cubic Sc2O3, pair made of Si on the Sc site and an O vacancy / r2SCAN / metastable transition level ε(+1/0) measured from the VBM 3.99 eV / metastable transition level ε(0/−1) measured from the VBM 3.90 eV / metastable transition level ε(−1/−2) measured from the VBM 4.58 eV / metastable transition level ε(−2/−3) measured from the VBM 4.24 eV
ordered Hf0.5Zr0.5O2 [Pc], pair made of La on the Hf site and La on the Zr site, ordered alloy / r2SCAN / metastable transition level ε(0/−1) measured from the VBM 0.41 eV / metastable transition level ε(−1/−2) measured from the VBM 0.28 eV
alpha-Al2O3 [R-3c], pair made of Ge on the Al site and Zr on the Al site / r2SCAN / metastable transition level ε(+2/+1) measured from the VBM 4.38 eV / metastable transition level ε(+1/0) measured from the VBM 3.34 eV
wurtzite BeO [P63mc], B on Be's site next to B on Be's site / HSE06 (remark: B_Be–B_Be(-6) has rearranged away from the named sites; some electrons of B_Be–B_Be(-6) may be the host's own; B_Be–B_Be(-6) may not be converged) / metastable transition level ε(−5/−6) measured from the VBM 7.99 eV / metastable transition level ε(−5/−6) measured down from the CBM 1.59 eV
monoclinic ZrO2 [P21/c], vacancy of Zr next to interstitial H / HSE06 (remark: the host may rearrange around v_Zr–H_i(0)) / metastable transition level ε(0/−1) measured from the VBM 1.77 eV / metastable transition level ε(0/−1) measured down from the CBM 3.43 eV
baddeleyite-type HfO2, pair made of S on the O site and Sn on the Hf site / HSE06 (remark: a level of S_O–Sn_Hf may be missing) / metastable transition level ε(+2/+1) measured from the VBM 2.39 eV / metastable transition level ε(+2/+1) measured down from the CBM 3.30 eV / metastable transition level ε(+1/0) measured from the VBM 1.20 eV / metastable transition level ε(+1/0) measured down from the CBM 4.49 eV / metastable transition level ε(0/−1) measured from the VBM 4.91 eV / metastable transition level ε(0/−1) measured down from the CBM 0.78 eV
Si2N2O [Cmc21], pair made of Al on the Si site and P on the Si site / HSE06 / metastable transition level ε(0/−1) measured from the VBM 6.21 eV / metastable transition level ε(0/−1) measured down from the CBM 0.39 eV / metastable transition level ε(−1/−2) measured from the VBM 4.59 eV / metastable transition level ε(−1/−2) measured down from the CBM 2.02 eV
cubic CdTe, pair made of Cl on the Te site and a Te vacancy / r2SCAN (remark: the host may rearrange around Cl_Te–v_Te(-1)) / metastable transition level ε(0/−1) measured from the VBM 0.99 eV
C-type Y2O3, Y vacancy / r2SCAN / metastable transition level ε(0/−1) measured from the VBM 1.22 eV / metastable transition level ε(−1/−2) measured from the VBM 0.85 eV / metastable transition level ε(−2/−3) measured from the VBM 0.88 eV
ZB GaAs, pair made of Si on the Ga site and Te on the As site / r2SCAN / metastable transition level ε(+1/0) measured from the VBM 0.72 eV
BN [F-43m], pair made of Be on the B site and interstitial H / HSE06 / metastable transition level ε(0/−1) measured from the VBM 5.58 eV / metastable transition level ε(0/−1) measured down from the CBM 0.21 eV / metastable transition level ε(−1/−2) measured from the VBM 4.41 eV / metastable transition level ε(−1/−2) measured down from the CBM 1.39 eV
InGaZnO4 [P2/m], N on O's site next to a vacancy of O, an ordered alloy / r2SCAN (remark: N_O–v_O(+6) may not be converged) / metastable transition level ε(+6/+5) measured from the VBM -0.35 eV
β-Ga2O3 [C2/m], Al on Ga's site next to N on O's site / r2SCAN (remark: Al_Ga–N_O(+3) has rearranged away from the named sites) / metastable transition level ε(+3/+2) measured from the VBM 0.64 eV
4H-SiC [P63mc], F on C's site next to Ga on Si's site / r2SCAN / metastable transition level ε(+2/+1) measured from the VBM 1.20 eV / metastable transition level ε(+1/0) measured from the VBM 1.18 eV
MgO [Fm-3m], vacancy of Mg next to interstitial H / r2SCAN / metastable transition level ε(−2/−3) measured from the VBM 5.29 eV